Calculations on an O vacancy (V_O) in BaSr₂As₂O₈ in R3̄m (site 18h at 0.16 0.84 0.56) with DD-RSH-CAM (remark: further charges may be stable; The perfect crystal gains by a distortion that a defect or a carrier set off in another calculation, so it is probably unstable at 0 K, and these numbers are for the undistorted form) yield an ε(2+/0) − E_v of 4.08 eV and an E_c − ε(2+/0) of 4.08 eV.
With AMSET without the carriers' screening of phonons (r2SCAN's bands fitted to HSE06's, with spin-orbit coupling), we obtain for PtZnNa₂O₄ in P2/m an AMSET-calculated hole mobility μ_h at 600 K of 2 cm2/V·s, an AMSET power factor S²σ at optimal hole doping at 600 K of 3.7 μW/(cm K²), an AMSET thermopower at 600 K for 10¹⁹ cm⁻³ hole doping of 475 μV K⁻¹, a figure of merit zT at 600 K and optimal hole doping, using an assumed value of κ_l of 0.19, a μ_h (AMSET, 600 K, second-best axis) of 2 cm2/V·s and a 1/τ_POP (holes, pure crystal, 600 K) of 480.3 per ps.
Calculations on BiAlB₂O₆ in C2 with HSEsol yield a computed E_g^dir of 5.99 eV, a bandgap calculated with spin–orbit coupling (SOC) of 5.25 eV, a mass per unit volume of 4.28 g/cc and an energy above the convex hull of competing phases of 52 meV atom⁻¹.
Calculations on Sn₆Mn₄La in I4̄2m with r²SCAN yield a mean atomic volume of 22.4 Å^3/atom.
Calculations on BeZn₃S₄ in R3m (at 600 K) with r²SCAN yield an intragrain lattice thermal conductivity along a for a grain size of 100 nm of 5.4 W/mK, a phonon thermal conductivity in the b direction inside one 100 nm grain of 5.4 W/mK and a lattice thermal conductivity κ_L of an individual 100 nm crystallite along the c axis of 3.5 W/mK.
Calculations on Al₂MnBr₂Cl₆ in C2/m with r2SCAN+U+rVV10 yield an E above hull of 48 meV atom⁻¹ and a mass per unit volume of 2.63 g/cc.
Calculations on SnAg₂Pd₉ in P4/mmm with r²SCAN yield a shortest Pd–Ag bond length of 2.78 Å, a distance between nearest palladium atoms of 2.78 Å and a shortest Pd–Sn bond length of 2.78 Å.
Calculations on Zn₂Pb₂S₃Se in P3m1 with LDA (remark: without LO-TO splitting) yield a highest-frequency Γ mode without LO–TO splitting of 338 1/cm.
Calculations on PdNi₂Se₄ in P1̄ with r²SCAN (remark: metallic, and in good metals electrons carry most of the heat) yield a bulk-to-shear modulus ratio of 2.62, a compressional wave velocity of 4.18 km/s, a sound velocity v_T (shear mode) of 2.10 km/s, a mean sound velocity v_m of 2.36 km/s, a T_D of 266 K and a κ_min of 0.67 W/mK.
Calculations on NbNi15Si4 in P4/mmm with r²SCAN yield an electronic DOS at the Fermi energy of 0.21 per eV per atom.
Calculations on Mn2Ru3Al in Cmmm with r²SCAN yield an average Bader volume per Mn atom of 10.0 Å^3, an average Bader volume per Ru atom of 18.2 Å^3 and an average Bader volume per Al atom of 5.2 Å^3.
With HSE06, we obtain for an As self-interstitial (Asᵢ) in Al₄Sb₃As in P4̄3m (remark: further charges may be stable) an ε(1+/1-) − E_v of 0.77 eV and an E_c − ε(1+/1-) of 0.67 eV.